First-principles data

According to r2SCAN+U, chromium arsenate (CrAsO4) (I4_1md, no. 109) has a unit cell volume of 230.2 Å³ and a number of atoms in the cell of 24. According to r2SCAN, Gd3ZrO (Pm-3m, no. 221) has a unit cell volume (Z = 1) of 118.1 Å³ and a volume per atom of 23.62 Å³.